1. MoSe2 [P-62c]: optB86b-vdW interlayer sliding barrier 0.24 meV Å⁻², energy barrier for interlayer sliding at the more resistant gap if two exist 0.24 meV Å⁻²